DFT results

YBiAl2O6 [R32]
functional: DFT (PBE)
volume of the conventional unit cell (hexagonal axes): 322.1 Å³
number of atoms in the cell: 30

orthorhombic Al1 Ge1 N1 O2 [Imma, No. 74]
functional: r²SCAN+rVV10
volume of the conventional unit cell (20 atoms): 186.2 Å³

tetragonal Al2 Ir2 Ni1 Ti2 V1 [P-4m2, No. 115]
functional: r2SCAN meta-GGA
volume of the conventional unit cell: 112.1 Å³
number of formula units Z: 1

TiNbRu3Ga [Amm2]
functional: DFT (PBEsol)
volume of the conventional unit cell (Z = 2): 171.8 Å³

rhombohedral Ce7 O12 [R-3, No. 148]
functional: r2SCAN meta-GGA
volume of the conventional unit cell (hexagonal axes): 888.6 Å³
number of atoms in the cell: 57
volume per atom: 15.59 Å³

tetragonal Co1 Fe3 Ni2 [P4/mmm, No. 123]
functional: HISS
remark: doubtful: the cell isn't fully relaxed
volume of the conventional unit cell (Z = 1): 75.89 Å³
volume per atom: 12.65 Å³

tetragonal Os1 Ta2 Tc2 Zr1 [P4mm, No. 99]
functional: r2SCAN meta-GGA
volume of the conventional unit cell (Z = 1): 98.82 Å³

tetragonal Co3 Nb1 Zn2 [P4/mmm, No. 123]
functional: r2SCAN meta-GGA
volume of the conventional unit cell (6 atoms): 77.23 Å³
volume per atom: 12.87 Å³

hexagonal B1 In1 P2 [P-6m2, No. 187]
functional: rVV10
volume of the conventional unit cell (Z = 1): 96.34 Å³

orthorhombic B1 Nb1 W1 [Cmcm, No. 63]
functional: DFT (PBE)
volume of the conventional unit cell: 156.2 Å³
number of atoms in the cell: 12

Cu15O8 [R-3m]
functional: r²SCAN+U+rVV10
volume of the conventional unit cell (hexagonal axes, Z = 3): 889.4 Å³

hexagonal Hf1 Pd1 Zn1 [P-62m, No. 189]
functional: r2SCAN meta-GGA
volume of the conventional unit cell (Z = 3): 151.6 Å³

orthorhombic Cu2 Ni1 [Cmcm, No. 63]
functional: AM05
volume of the conventional unit cell: 131.5 Å³
number of formula units Z: 4
volume per atom: 10.96 Å³

trigonal Be1 Mg2 S2 Se1 [P3m1, No. 156]
functional: r2SCAN meta-GGA
volume of the conventional unit cell (Z = 1): 125.4 Å³

Hg2BeTe3 [Cc]
functional: r2SCAN meta-GGA
volume of the conventional unit cell: 730.1 Å³
number of formula units Z: 4

tetragonal Ni1 Ru2 W1 [P4/mmm, No. 123]
functional: LAK
volume of the conventional unit cell: 55.41 Å³
number of formula units Z: 1

Na2MnSnTe4 [P-4]
functional: DFT (PBEsol)
volume of the conventional unit cell: 276.4 Å³
number of formula units Z: 1
volume per atom: 34.55 Å³

tetragonal Ni1 V7 [I4/mmm, No. 139]
functional: r²SCAN+rVV10
volume of the conventional unit cell: 203.5 Å³
number of atoms in the cell: 16

HgSeSO7 [Pc]
functional: HSE06+D3
volume of the conventional unit cell: 570.4 Å³
number of formula units Z: 4
volume per atom: 14.26 Å³

LiBiO3 [Pccn]
functional: r²SCAN+rVV10
volume of the conventional unit cell (40 atoms): 463.6 Å³

orthorhombic Co6 Cr1 Fe5 [Immm, No. 71]
functional: r2SCAN meta-GGA
volume of the conventional unit cell: 275.8 Å³
number of atoms in the cell: 24

trigonal Al3 As2 Sb1 [P3m1, No. 156]
functional: DFT (PBE)
volume of the conventional unit cell: 154.2 Å³
number of atoms in the cell: 6
volume per atom: 25.69 Å³

hexagonal Er1 Pd1 Sb1 [P6_3mc, No. 186]
functional: r²SCAN+rVV10
volume of the conventional unit cell (6 atoms): 130.7 Å³

tetragonal Au4 Ca1 Pd1 Pt1 [I-4m2, No. 119]
functional: DFT (PBEsol)
volume of the conventional unit cell: 252.7 Å³
number of formula units Z: 2
volume per atom: 18.05 Å³